We ran DFT-r2SCAN on Ba₃VO₆ (No. 36) and found that its electron effective mass is 0.98 electron masses.

We ran DFT-HSE06 on a fluorine-on-oxygen substitution in BaSr₂MgSi₂O₈ (No. 164) (2d (1/3, 2/3, z) with z = 1.0) and found that its transition level above valence band (+1/-1) is 5.23 eV and its transition level below conduction band (+1/-1) is 1.43 eV.

We ran LAK on Ta2Zr5 (I4/mmm) and found that its density of states within about 0.2 eV of the Fermi level is 1.339 states/eV per atom.

When holes in MgAl₂S₄ (magnesium thioaluminate) (No. 166) is calculated with r2SCAN + SOC, the Seebeck coefficient at 600 K (doping 1e+18 per cm³) is 723 μV/K, the Seebeck coefficient at 600 K (doping 1e+19 per cm³) is 525 μV/K, the Seebeck coefficient at 600 K (doping 1e+20 per cm³) is 328 μV/K and the Seebeck coefficient at 600 K (doping 1e+21 per cm³) is 133 μV/K.

We ran r2SCAN+rVV10 on Ca₄Pt (No. 64) and found that its unscreened plasma energy of free electrons is 2.57 eV, its least unscreened plasma energy over polarisations is 2.50 eV, its lowest plasmon is 7.27 eV, its plasmonic quality −ε1/ε2 at 633 nm is 1.2, its sunlight absorbed by an opaque piece is 32 % and its daylight through a 10 nm film is 55 %.

When Ba₂Cu₂SbO₆ (No. 12) is calculated with r2SCAN+U, the electrons per atom (filled shells, Ba 5p) is 5.9, the band centre from the Fermi level (filled shells, Ba 5p) is -11.96 eV, the electrons per atom (filled shells, Cu 3d) is 9.5, the band centre from the Fermi level (filled shells, Cu 3d) is -3.18 eV, the electrons per atom (filled shells, Sb 5s) is 0.7 and the band centre from the Fermi level (filled shells, Sb 5s) is -9.09 eV.

When a hafnium-on-molybdenum substitution in 2H-molybdenum(IV) selenide (No. 194) (1 in every 8 substituted) is calculated with HSE06+D3(BJ), the calculated widest gap near the Fermi level is 0.809 eV and the calculated gap between filled and empty levels is 0.000 eV. Experimentally, undoped MoSe2 (2H, P63/mmc) has a band gap of 1.1 eV (bulk, indirect).

We ran HSE06 + SOC on negative charge carriers (e⁻) in Y₂AgCuO₄ (No. 187) and found that its Seebeck coefficient at 900 K (doping 1e+18 per cm³) is -676 μV/K, its Seebeck coefficient at 900 K (doping 1e+19 per cm³) is -478 μV/K, its Seebeck coefficient at 900 K (doping 1e+20 per cm³) is -288 μV/K and its Seebeck coefficient at 900 K (doping 1e+21 per cm³) is -144 μV/K.

We ran PET-MAD-S 1.6 (machine-learned potential) on CsMo₃S₃ (No. 176) and found that its formation energy is -1.00 eV per atom.

We ran DD-RSH-CAM on interstitial H in BiTaO4 (Pnna) and found that its transition level above valence band (+1/-1) is 4.29 eV and its transition level below conduction band (+1/-1) is 0.93 eV.

When PbTe (lead(II) telluride) (No. 194) (-2.4% equibiaxial strain in (112̄0)) is calculated with MACE-MPA-0 (machine-learned potential), the lowest optical phonon at the zone centre (negative if imaginary) is 32.06 cm⁻¹.

We ran DFT-r2SCAN on Ni₂Sb₃ (No. 167) and found that its reflectance (450 nm) is 59 %, its reflectance (550 nm) is 61 %, its reflectance (633 nm) is 61 % and its reflectance (650 nm) is 62 %.

When LaY₂Ag₄Sn₄ (No. 71) is calculated with DFT-r2SCAN, the interband ε2 (0.5 eV) is 37, the interband ε2 (0.75 eV) is 18, the interband ε2 (1 eV) is 15, the interband ε2 (1.25 eV) is 18, the interband ε2 (1.5 eV) is 22 and the interband ε2 (2 eV) is 19.

When CuSiF₆·4H₂O (No. 14) is calculated with r2SCAN+rVV10, the site moments (Cu) is 0.75 μB.

We ran v2-sregTM on W₅V₃ (No. 65) (remark: doubtful) and found that its extinction coefficient at 589 nm is 3.665.

When BaPdPtGa₃ (No. 63) is calculated with DFT-r2SCAN, the unscreened plasma energy of free electrons is 2.89 eV, the least unscreened plasma energy over polarisations is 2.36 eV, the lowest plasmon is 10.68 eV, the sunlight absorbed by an opaque piece is 44 %, the daylight through a 10 nm film is 24 % and the width of hyperbolic range is 0.00 eV.

We ran DFT-r2SCAN on Hf₂AlN MAX phase (No. 194) and found that its nearest neighbours (Hf–N) is 2.24 Å and its nearest neighbours (Hf–Al) is 2.93 Å.

When AlPSe3S (P1) is calculated with r2SCAN+rVV10, the elastic constant (C44) is 29.0 GPa, the elastic constant (C55) is 30.7 GPa, the elastic constant (C66) is 15.3 GPa, the elastic constant (C14) is -1.5 GPa, the elastic constant (C15) is 3.3 GPa and the elastic constant (C16) is -1.1 GPa.

We ran SevenNet-0 (machine-learned potential) on Ti₃MoMn₄ (No. 69) and found that its lowest optical phonon at the zone centre (negative if imaginary) is 65.87 cm⁻¹.

We ran DFT-HSE06 on RbLaS₄ (No. 125) and found that its volume is 26.6 Å³ per atom.

When Sr2HfS4 (Pbam) is calculated with r2SCAN+rVV10, the hole mass (along b) is 0.58 m_e, the hole mass (along c) is 0.76 m_e and the hole mass (along a) is 1.6 m_e.

When MgScTa (No. 156) is calculated with DFT-HSE06, the volume is 21.1 Å³ per atom.

When PdCu6Ge2 (Immm) is calculated with DFT-r2SCAN, the states at the Fermi level per eV per atom of its element (Pd 4d) is 0.21, the states at the Fermi level per eV per atom of its element (Cu 3d) is 0.088, the states at the Fermi level per eV per atom of its element (Ge 4s) is 0.059 and the states at the Fermi level per eV per atom of its element (Ge 4p) is 0.37.

We ran rev-vdW-DF2 on a bismuth-on-molybdenum substitution (site 2 of 6) in Nb₂Mo₆CN₇ (No. 156) (dopant: Bi, 16.7%) and found that its density of states within about 0.4 eV of the Fermi level is 0.342 states/eV per atom.